Calculated properties

Calculations on Ga$_4$SiSb$_2$Se (I-42m, No. 121) with r2SCAN+rVV10 yield a formation energy of -0.22 eV per atom.
With DFT (r2SCAN), we obtain for AgZnInSe$_3$ (silver zinc indium selenide) (Cm, No. 8) a formation energy of -0.62 eV per atom.